First-principles data

crystal; space group; system; theory; result
Li2SeCl6; R-3; -; r2SCAN+rVV10; "electron DOS effective mass 9.5 m_e; electron effective density of states (Nc) at 300 K 7.4e+20 cm⁻³; CB1–CB2 separation 0.00 eV; hole effective mass mh* 5.2 m_e; hole DOS mass mdh 15 m_e; NV (300 K) 1.5e+21 cm⁻³"
Ga1 Mn1 Rh1 Zn1; F-43m; -; r2SCAN; magnetization M 0.94 Bohr magnetons per atom
K3TbCl6; P21/c; -; r2SCAN; volume 31.1 Å³ per atom
Ni1 Sc3 Zn2; P-3m1; on the lattice of Sc3PtZn2; PBEsol; N(E) within ~0.2 eV of EF 0.720 states/eV per atom
Hg1 I6 Np1 V1; P312; -; r2SCAN+U+rVV10; "distance to the convex hull 135 meV atom⁻¹; volumetric mass density 5.20 g/cm³"
C4 Cr2 Hf1 Si1; P3m1; -; PBEsol; "second-order elastic constant C44 19.07 GPa; Poisson's ratio (Hill) 0.403; longitudinal sound speed in the polycrystalline material 6.226 km s⁻¹; polycrystalline shear wave velocity 2.509 km s⁻¹; Debye temperature from elastic constants 376.8 K"
Ba2 Hg1 S3; Pnma; -; r2SCAN; heat of formation -1.73 eV/atom
Y5Rh2Te2; Cmce; -; r2SCAN+rVV10; net spin moment with SOC 0.91 μB per formula unit